Computed values

| Compound | Space group | System | Theory | Remark | Substitutional energy [eV] |
|---|---|---|---|---|---|
| BaSr2S3 | Immm | F substituting for S (site 1 of 2), 1 in 15 | r2SCAN | - | -0.52 |
| Ca2Ni12P7 | P-6, hexagonal | Sr_Ca defect (15-fold site), substitution level 1/4 | PBEsol | - | 0.73 |
| hafnium trisulfide | P21/m, monoclinic | Bi_S defect (site 3 of 3), substitution level 1/24 | PBEsol | doubtful: it includes the strain energy of another functional's geometry | 4.35 |
| molybdenum dioxide | R3m, rhombohedral | P_O defect (site 1 of 2), substitution level 1/24 | TM | doubtful: it includes the strain energy of another functional's geometry | 3.71 |
| La2InGa | P4/mmm | Zn substituting for Ga, 1 in 8 | r2SCAN | - | 0.47 |
| MgTi3N | R-3m, rhombohedral | Hf_Ti defect, substitution level 1/21 | PBEsol | - | 0.27 |
| Ca2Ru3CoB4 | P-4m2, tetragonal | C_B defect (next to 4 Ru), substitution level 1/16 | SevenNet-l3i5 (machine-learned potential) | - | 0.78 |
| Sr3Sn2O7 | Cmcm, orthorhombic | Ca_Sr defect (8-fold site), substitution level 1/6 | PBEsol | - | 0.04 |
| gamma-titanium aluminide | P4/mmm, tetragonal | Ta_Ti defect, substitution level 1/16 | PET-MAD-S 1.6 (machine-learned potential) | - | 0.39 |
| Mo2V2S5Te3 | Cm, monoclinic | Se_Te defect (site 3 of 3), substitution level 1/6 | r2SCAN+D3(BJ) | - | -0.87 |
| monoclinic Y2O3 | C2/m | Si substituting for O (site 3 of 5), 1 in 27 | r2SCAN | - | 10.55 |
| 2H-cuprous aluminate | P63/mmc, hexagonal | Te_Cu defect, substitution level 1/8 | r2SCAN | doubtful | 0.77 |
| LaRh2P2 | Fmmm, orthorhombic | As_P defect (4-fold site), substitution level 1/12 | r2SCAN | - | 0.64 |
| WC-type molybdenum monocarbide | - | In_Mo defect, substitution level 1/18 | HSE06 | - | 5.69 |
| Ca3SbBr3 | Pm-3m, cubic | Sn_Sb defect, substitution level 1/4 | PBEsol | - | 2.13 |
| V2WB6 | P6/mmm, hexagonal | Mo_V defect, substitution level 1/6 | WC | doubtful: it includes the strain energy of another functional's geometry | 1.42 |